Crystal	Symmetry	Theory	Remark	Total magnetic moment [μB/formula unit]
Mn2Ni2Au2Ge7	C2/m	DFT (PBE)	another spin order may be lower	4.58
KGeTaS5	P-1	r2SCAN+rVV10	-	0.00
AgAl3Sc6	P2_1/m	r2SCAN meta-GGA	-	0.00
FGe8Mn8Pd15	F-43m	r2SCAN meta-GGA	-	34.83
CMn3Sn	Pm-3m	RPBE	other calculations of this phase find no net moment	3.31
Al2As2Ca	R-3m	r2SCAN meta-GGA	-	0.00
Al2As2Ba	P2_1/c	r2SCAN+rVV10	-	0.00
AcBrO	P4/nmm	r2SCAN+rVV10	-	0.00
MnS4SnTl2	I-42m	HSE06 hybrid DFT	-	0.00
CoN3Sr4	P4_2/mmc	r2SCAN meta-GGA	the magnetic order is undecided	2.81
FeLaO6Te	P312	HSE06 hybrid DFT	-	0.00
EuSiF6	R-3	DFT (PBE)	-	7.00
Li4O5V2	C2/m	r2SCAN meta-GGA	-	0.00
FeNa2O3	Cmc2_1	r2SCAN meta-GGA	-	0.00
Al3Ga3Te10Tl2	R32	r2SCAN meta-GGA	-	0.00
Mn4Ni3Pd2Pt	P4mm	BLYP	another spin order may be lower	17.21
La4OsBr4	C2/c	r2SCAN meta-GGA	-	0.00
B2CLuNi2	I4/mmm	HSEsol	-	0.4
Cs3Bi4	Immm	r2SCAN+rVV10	-	0.00
LaMnSb2	P4/nmm	r2SCAN meta-GGA	-	0.00
O12TeY6	R-3	r2SCAN meta-GGA	-	0.00
AlPt3Sc3Si2	P-62m	DFT (PBE)	-	0.00
B2ClY2	P6_3/mmc	r2SCAN+rVV10	-	0.00
CoRh6Pd	P4/mmm	r2SCAN meta-GGA	another spin order may be lower	0.63